DFT results

## Pt₃RhCu₂Al₆ (#107)
optB88-vdW results
cell volume V (24 atoms): 339.7 Å³

## Hf₂ZrO₆ (#137)
r²SCAN results
unit-cell volume (Z = 2): 200.9 Å³
volume per atom: 11.16 Å³

## diamond-cubic germanium (#227)
PBE results
unit-cell volume: 192.1 Å³
number of atoms in the cell: 8

## rock-salt lithium iodide
PET-OMat-S (machine-learned potential) results
unit cell volume: 217.8 Å³
number of formula units Z: 4

## dysprosium monosulfide (DyS) (#225)
PBEsol results
remark: not the ground state
unit cell volume: 166.8 Å³
number of atoms in the cell: 8

## Ti₂Ag₂InGa (#187)
PBEsol results
unit cell volume: 102.4 Å³
number of formula units Z: 1

## Na₂AgBi (#63)
PBEsol results
cell volume (Z = 4): 428.8 Å³
volume per atom: 26.80 Å³

## ZrNb₂Mn (#123)
PBEsol results
unit cell volume: 67.06 Å³
number of atoms in the cell: 4
volume per atom: 16.77 Å³

## InAlGa₂Sb₄ (#38)
HSE06 results
volume of the unit cell: 488.3 Å³
number of atoms in the cell: 16

## CoPtNi2Si5 (P3m1)
r2SCAN+rVV10 results
volume of the conventional unit cell (9 atoms): 118.9 Å³
volume per atom: 13.21 Å³

## ScAuSe₂ (#164)
HSE06 results
unit-cell volume (Z = 1): 86.38 Å³
volume per atom: 21.60 Å³

## Cu₂CSe₃ (#5)
r2SCAN+rVV10 results
conventional cell volume: 1374 Å³
number of atoms in the cell: 72

## UNi2Be3 (P6/mmm)
r²SCAN results
volume of the conventional unit cell: 72.84 Å³
number of atoms in the cell: 6
volume per atom: 12.14 Å³

## Nb₂FePt₃ (#166)
PBEsol results
remark: not the ground state
unit cell volume (hexagonal axes, Z = 3): 277.2 Å³

## Sc₃In₂Ga (#123)
PET-MAD-S 1.6 (machine-learned potential) results
volume of the unit cell: 126.1 Å³
number of formula units Z: 1

## IrSCl (#11)
r2SCAN+rVV10 results
conventional cell volume: 116.6 Å³
number of formula units Z: 2